Calculated properties

C₇H₅P (Pc) by r2SCAN+D3(BJ) → cell volume V 309.0 Å³, number of formula units Z 2
Ag1 Zr4 (I4/mmm) by HSE06 → cell volume V (Z = 2) 220.6 Å³
Ge1 Sb1 Se3 (R3̄) by r2SCAN+D3(BJ) → cell volume V (hexagonal axes) 802.4 Å³, number of formula units Z 6
Ge1 S2 Se2 W1 (C2/m) by rVV10 → cell volume V 265.9 Å³, number of formula units Z 2, volume per atom 22.16 Å³
Al4 In1 P4 Sb1 (R3m) by PET-OMat-S (machine-learned potential) → cell volume V (hexagonal axes, 30 atoms) 706.6 Å³
Al1 Mn3 (Fm3̄m) by MS2 (remark: not the ground state; doubtful) → cell volume V (Z = 4) 190.6 Å³, volume per atom 11.91 Å³
Gd12CuIn3O24 (R-3) by r2SCAN → cell volume V (hexagonal axes, 120 atoms) 1770 Å³
As1 In4 P2 Sb1 (I4̄2m) by MACE-MPA-0 (machine-learned potential) → cell volume V (16 atoms) 472.2 Å³
Mo1 Na1 O6 Re1 (P4/nmm) by PBE → cell volume V 225.9 Å³, number of formula units Z 2
Au1 K2 P1 (Cmcm) by PET-OMAD-S (machine-learned potential) → cell volume V (16 atoms) 435.4 Å³
Bi2 Hf5 Pt1 (I4/mcm) by r2SCAN+rVV10 → cell volume V 683.2 Å³, number of atoms in the cell 32
magnesium boronitride (P4/mmm) by PBEsol → cell volume V 74.51 Å³, number of atoms in the cell 7
Al1 Co1 Ru1 Ta1 (Pmmm) by r2SCAN → cell volume V (4 atoms) 55.75 Å³
PbCdSn2Se4 (P2/m) by PBEsol → cell volume V (Z = 1) 207.2 Å³
CdRuNi2C (P4/mmm) by HSE06 → cell volume V (5 atoms) 59.62 Å³
Co1 Ir4 Zn1 (P4/mmm) by PET-OMat-S (machine-learned potential) → cell volume V 83.42 Å³, number of atoms in the cell 6, volume per atom 13.90 Å³
Hg1 Na4 P2 (R3̄m) by r2SCAN → cell volume V (hexagonal axes, 21 atoms) 546.0 Å³
Mo1 S1 Se1 (P6̄m2) by GFN1-xTB (tight binding) (remark: doubtful: it relaxed to a cell whose proportions differ from the given one's by over 8%) → cell volume V (Z = 2) 113.9 Å³
Al1 Ni1 Rh2 (P4/mmm) by r2SCAN → cell volume V 51.08 Å³, number of atoms in the cell 4
Mg1 Mo2 O8 Zn1 (P2) by CHGNet 0.3.0 (machine-learned potential) → cell volume V 137.1 Å³, number of formula units Z 1
Mn1 N3 Zn2 (Cmc2₁) by MACE-MPA-0 (machine-learned potential) (remark: not the ground state) → cell volume V 279.8 Å³, number of formula units Z 4, volume per atom 11.66 Å³
Mg1 Pb3 S2 Se1 Te1 (I4mm) by TPSS → cell volume V (Z = 4) 903.1 Å³
BaMgIn2 (Fm-3m) by HSE06 → cell volume V (Z = 4) 481.8 Å³, volume per atom 30.11 Å³
Bi2 Rh2 Sr1 (I4/mmm) by r2SCAN → cell volume V (Z = 2) 251.4 Å³, volume per atom 25.14 Å³